- ThIrBi in F-43m, (110) surface, 12.0 Å film: r2SCAN mean distance to the nearest neighbour 2.829 Å, distance between the film's outermost nuclei 10.06 Å, shortest distance between two atoms 2.663 Å
- Mg3YCu3 in P63/m, (0001) surface, 6.5 Å film: r2SCAN mean distance to the nearest neighbour 2.649 Å, distance between the film's outermost nuclei 4.671 Å, shortest distance between two atoms 2.569 Å